quadruple perovskite BiCu3Cr4O12 in No. 204 was studied in r2SCAN+U, where its unscreened plasma energy of free electrons equals 1.52 eV, its lowest plasmon equals 9.24 eV, its sunlight absorbed by an opaque piece equals 77 %, its daylight through a 10 nm film equals 73 % and its mean interband ε2 from 800 to 2500 nm equals 5.3.